First-principles data

When tetragonal VPd$_2$Ag (P4/mmm) is calculated with DFT-r2SCAN, the shear modulus is 52.1 GPa, the Young's modulus is 140 GPa, the Poisson ratio (ν) is 0.34, the calculated density is 10.1 g/cm3, the bulk modulus B is 145 GPa and the Ranganathan–Ostoja-Starzewski anisotropy index is 1.4. When monoclinic FeNbS$_5$ (P2$_1$/m) is calculated with r2SCAN+rVV10, the mean Bader charge on iron atoms is 1.25 e, the mean Bader charge on niobium atoms is 1.89 e and the mean Bader charge on sulfur atoms is -0.63 e. We ran DFT-r2SCAN on a neutral O vacancy in Ba2ZrMoO6 (I4/mmm) (30-atom cell) (remark: doubtful) and found that its net μ$_{spin}$ per cell is 7.999 μ_B. When trigonal KCaCeBr$_6$ (P$\bar{3}$1c) is calculated with r2SCAN+U, the E_above_hull is 16 meV per atom and the calculated density is 3.36 g/cm3. When monoclinic YAu$_2$InSe$_5$ (P2$_1$/m) is calculated with r2SCAN+rVV10, the volume is 25.5 Å³ per atom. When In$_2$O$_3$-Ga$_2$O$_3$-ZnO glass (17 mol% Ga$_2$O$_3$ and 11.3 mol% ZnO, balance In$_2$O$_3$) is calculated with r2SCAN+rVV10 (remark: a learned potential made the glass; this method failed its lab check; its conductivities tend to be low), the thermal conductivity at 600 K from Allen-Feldman theory is 0.866 W/m·K. When cubic Ra$_2$CaSeO$_6$ (Fm$\bar{3}$m) is calculated with DFT-r2SCAN, the 4p orbital population per Se atom (occupied states) is 1.4, the DOS-weighted average of E − E$_{VBM}$ over occupied Se 4p states is -5.71 eV, the 2p orbital population per O atom (occupied states) is 5.2 and the DOS-weighted average of E − E$_{VBM}$ over occupied O 2p states is -1.91 eV. When trigonal Mg$_3$SnS$_2$Te$_2$ (P3m1) (at 6 GPa) is calculated with DFT-PBEsol (remark: without LO-TO splitting), the maximum zone-center phonon frequency (no LO-TO splitting) is 399 cm^-1.